non-crystalline NiW was studied in r2SCAN (remark: a learned potential made the glass; this method failed its lab check), where its κe + κph at 300 K equals 5.94 W/(m K), its electronic thermal conductivity κe at T = 300 K equals 5.36 W/(m K) and its κph at 300 K equals 0.57 W/(m K).